With r2SCAN, we obtain for Ir2Hf3Y (Pmc2_1, No. 26) a cell volume (Z = 2) of 250.7 Å³.
With PBEsol, we obtain for NbTiHfN3 (P3m1, No. 156) a volume of the conventional unit cell (Z = 1) of 62.56 Å³.
With r2SCAN+D4, we obtain for WAsOF7 (P-1, No. 2) a unit-cell volume (Z = 2) of 299.2 Å³.
Calculations on Sn2LaMg (P4/mmm, No. 123) with SCAN yield a cell volume (4 atoms) of 106.9 Å³ and a volume per atom of 26.72 Å³.
With PBEsol, we obtain for In2AgAu2Ni (R3m, No. 160) a volume of the unit cell (hexagonal axes, Z = 3) of 359.9 Å³.
Calculations on Ga2AsSb (Cm, No. 8) with PBEsol yield a conventional cell volume of 407.7 Å³ and a number of atoms in the cell of 16.
Calculations on wurtzite GaAs (P6_3mc, No. 186) with PBEsol yield a volume of the unit cell (4 atoms) of 92.90 Å³.
Calculations on ReKO4 (C2/m, No. 12) with r2SCAN yield a unit cell volume of 409.4 Å³ and a number of formula units Z of 4.